Computed values

compound & space group & functional & r2SCAN m_orb at the site with the largest local moment [μ_B] \\
\hline
MnPd5 & P-62m & r2SCAN with spin-orbit coupling in second variation & 0.007 \\